DFT results

r2SCAN+rVV10 gives TmFeO3 (Pnma) a unit cell volume of 215.6 Å³ and a number of atoms in the cell of 20.